{"formula": "ordered Zr0.5Ti0.5", "sg": "Amm2, orthorhombic", "xc": "r2SCAN", "elastic constant (C44) [GPa]": 46.1, "elastic constant (C55) [GPa]": 45.8, "elastic constant (C66) [GPa]": 41.6}